First-principles data

crystal	symmetry	functional	unit cell volume (hexagonal axes) [Å³]	number of formula units Z
rhombohedral Na4HgSb2	#166	WC	693.8	3